First-principles data

amorphous (SnO2)0.642(In2O3)0.212(ZnO)0.145 by r2SCAN+rVV10 (remark: a learned potential made the glass; this method failed its lab check; its conductivities tend to be low) => diffuson thermal conductivity (Allen-Feldman) at 300 K 0.815 W/(m K), thermal diffusivity α at 300 K 0.324 mm²/s
amorphous Si60La24B16 oxide by r2SCAN+rVV10 (remark: a learned potential made the glass; this method failed its lab check; its conductivities tend to be low) => diffuson thermal conductivity (Allen-Feldman) at 300 K 0.643 W/(m K), thermal diffusivity α at 300 K 0.348 mm²/s
amorphous (ZrO2)0.746(SiO2)0.218(Al2O3)0.036 by r2SCAN+rVV10 (remark: a learned potential made the glass; this method failed its lab check; its conductivities tend to be low) => diffuson thermal conductivity (Allen-Feldman) at 300 K 0.962 W/(m K), thermal diffusivity α at 300 K 0.403 mm²/s
amorphous Ge10Sb21Te59Se10 by r2SCAN+rVV10 (remark: a learned potential made the glass; this method failed its lab check; its conductivities tend to be low) => diffuson thermal conductivity (Allen-Feldman) at 300 K 0.150 W/(m K), thermal diffusivity α at 300 K 0.127 mm²/s
amorphous (Nb2O5)0.439(SiO2)0.561 by r2SCAN+rVV10 (remark: a learned potential made the glass; the cells have voids; this method failed its lab check; its conductivities tend to be low) => diffuson thermal conductivity (Allen-Feldman) at 300 K 0.655 W/(m K), thermal diffusivity α at 300 K 0.363 mm²/s
amorphous (ZnO)0.71(GeO2)0.15(WO3)0.14 by r2SCAN+rVV10 (remark: a learned potential made the glass; this method failed its lab check; its conductivities tend to be low) => diffuson thermal conductivity (Allen-Feldman) at 300 K 0.665 W/(m K), thermal diffusivity α at 300 K 0.262 mm²/s
amorphous SiO0.348N1.101 by r2SCAN+rVV10 (remark: a learned potential made the glass; this method failed its lab check; its conductivities tend to be low) => diffuson thermal conductivity (Allen-Feldman) at 300 K 1.34 W/(m K), thermal diffusivity α at 300 K 0.657 mm²/s
amorphous Si59C41 (at.%, 2.500 g/cm3) by r2SCAN+rVV10 (remark: a learned potential made the glass; this method failed its lab check; its conductivities tend to be low) => diffuson thermal conductivity (Allen-Feldman) at 300 K 1.00 W/(m K), thermal diffusivity α at 300 K 0.526 mm²/s
amorphous Sb35Ge26Se39 by r2SCAN+rVV10 (remark: a learned potential made the glass; this method failed its lab check; its conductivities tend to be low) => diffuson thermal conductivity (Allen-Feldman) at 300 K 0.161 W/(m K), thermal diffusivity α at 300 K 0.117 mm²/s
amorphous (ZnO)0.595(SnO2)0.324(In2O3)0.081 by r2SCAN+rVV10 (remark: a learned potential made the glass; this method failed its lab check; its conductivities tend to be low) => diffuson thermal conductivity (Allen-Feldman) at 300 K 0.776 W/(m K), thermal diffusivity α at 300 K 0.300 mm²/s
amorphous Ga46Zn37W17 oxide by r2SCAN+rVV10 (remark: a learned potential made the glass; this method failed its lab check; its conductivities tend to be low) => diffuson thermal conductivity (Allen-Feldman) at 300 K 0.675 W/(m K), thermal diffusivity α at 300 K 0.278 mm²/s
amorphous Ge20As46Se34 by r2SCAN+rVV10 (remark: a learned potential made the glass; this method failed its lab check; its conductivities tend to be low) => diffuson thermal conductivity (Allen-Feldman) at 300 K 0.160 W/(m K), thermal diffusivity α at 300 K 0.112 mm²/s